In2S [R-3m] / DFT (PBEsol) / conventional cell volume (hexagonal axes, 18 atoms) 436.5 Å³
triclinic Bi<sub>2</sub>In<sub>4</sub>Se<sub>9</sub> [No. 2] / rev-vdW-DF2 / conventional cell volume 403.0 Å³ / number of formula units Z 1
orthorhombic Sn<sub>2</sub>IrSc [No. 63] / DFT (r2SCAN) / conventional cell volume (Z = 4) 326.7 Å³
tetragonal SnCs<sub>4</sub>Cl<sub>6</sub> [No. 129] / r2SCAN+rVV10 / conventional cell volume (22 atoms) 761.9 Å³
hexagonal CoNbP<sub>2</sub> [No. 187] / DFT (PBEsol) / conventional cell volume 108.2 Å³ / number of formula units Z 2
rhombohedral Cu<sub>3</sub>KCs<sub>2</sub>AsP [No. 160] / DFT (PBEsol) / conventional cell volume (hexagonal axes, Z = 3) 660.5 Å³
triclinic In<sub>3</sub>Ge<sub>3</sub>Te<sub>5</sub> [No. 1] / r2SCAN+rVV10 / conventional cell volume (Z = 2) 714.8 Å³ / volume per atom 32.49 Å³
GaAs / DFT (PBEsol) / conventional cell volume 181.2 Å³ / number of atoms in the cell 8
hexagonal WS<sub>3</sub> [No. 191] / DFT (PBE) / conventional cell volume (Z = 3) 336.6 Å³
orthorhombic MoCaSrTe<sub>4</sub> [No. 55] / DFT (r2SCAN) / conventional cell volume 911.1 Å³ / number of formula units Z 4
cubic GaTi<sub>3</sub>C [No. 221] / PET-MAD-S 1.6 (machine-learned potential) / conventional cell volume 71.08 Å³ / number of atoms in the cell 5
Cu2HgGeSe2Te2 [C2] / PET-MAD-S 1.6 (machine-learned potential) / conventional cell volume 831.2 Å³ / number of formula units Z 4
orthorhombic GaZnAg<sub>2</sub> [No. 44] / DFT (r2SCAN) / conventional cell volume (8 atoms) 129.9 Å³ / volume per atom 16.24 Å³
MgPt5Al2 [I4/mmm] / MACE-MPA-0 (machine-learned potential) / conventional cell volume 240.8 Å³ / number of formula units Z 2
Ta3NbW2Mo2 [I4mm] / DFT (PBEsol) / conventional cell volume (16 atoms) 262.4 Å³
chalcopyrite InCuS<sub>2</sub> / r2SCAN-L / conventional cell volume 342.4 Å³ / number of formula units Z 4
quartz (SiO<sub>2</sub>) [No. 154] / r2SCAN+U / conventional cell volume (Z = 3) 113.6 Å³ / volume per atom 12.62 Å³
tetragonal Pd<sub>3</sub>RuY<sub>4</sub> [No. 123] / DFT (r2SCAN) / conventional cell volume 167.1 Å³ / number of formula units Z 1
orthorhombic Pb<sub>2</sub>Pt<sub>3</sub>Sb [No. 63] / r2SCAN+rVV10 / conventional cell volume (Z = 4) 517.4 Å³ / volume per atom 21.56 Å³
Fr2CoF6 [Fm-3m] / r2SCAN+U / conventional cell volume (Z = 4) 755.6 Å³ / volume per atom 20.99 Å³
orthorhombic RuAs<sub>4</sub> [No. 20] / DFT (PBEsol) / conventional cell volume (Z = 4) 374.3 Å³
rhombohedral CuK<sub>5</sub>Sb<sub>2</sub> [No. 166] / r2SCAN+D3(BJ) / conventional cell volume (hexagonal axes, 24 atoms) 831.2 Å³
hexagonal Ru<sub>3</sub>W [No. 187] / DFT (r2SCAN) / conventional cell volume 56.52 Å³ / number of atoms in the cell 4
cubic Ca<sub>2</sub>SbPO<sub>6</sub> [No. 225] / SevenNet-0 (machine-learned potential) / conventional cell volume (40 atoms) 499.4 Å³
IrCd2 [Fm-3m] / hybrid DFT (HSE06) / conventional cell volume (Z = 4) 256.4 Å³
orthorhombic GaIn<sub>2</sub>PbBr<sub>5</sub> [No. 36] / r2SCAN+rVV10 / conventional cell volume (Z = 4) 1168 Å³
triclinic In<sub>15</sub>PbO<sub>24</sub> [No. 2] / hybrid DFT (HSE06) / conventional cell volume (Z = 2) 1058 Å³
monoclinic MoReW<sub>2</sub>S<sub>7</sub>Se [No. 6] / GFN1-xTB (tight binding) (remark: doubtful: it relaxed to a cell whose proportions differ from the given one's by over 8%) / conventional cell volume 206.7 Å³ / number of formula units Z 1
tetragonal CuPb<sub>2</sub>O<sub>2</sub>F<sub>2</sub> [No. 139] / DFT (r2SCAN) / conventional cell volume 204.1 Å³ / number of formula units Z 2
Sc2TcAg2 [P4/mmm] / DFT (r2SCAN) / conventional cell volume 180.0 Å³ / number of atoms in the cell 10
orthorhombic Li<sub>2</sub>GeTe<sub>3</sub> [No. 44] / DFT (PBEsol) / conventional cell volume (12 atoms) 353.1 Å³ / volume per atom 29.42 Å³
2H-Si<sub>0.5</sub>Ge<sub>0.5</sub> / DFT (r2SCAN) / conventional cell volume (4 atoms) 85.56 Å³